Calculated properties

Co2Al2Cu in R3m | vdW-DF2 (remark: another spin order may be lower) | net magnetic moment: 1.33 μB/formula unit
CuFeGaO4 in Imma | r2SCAN+U | magnetic moment: 0.00 μB per formula unit
CuFe(BO3)2 in R-3 | r2SCAN+U | net magnetic moment: 3.0 μB per formula unit
Cr3Pt5 in P4/mmm | LDA (remark: another spin order may be lower) | magnetic moment per formula unit: 0.80 μB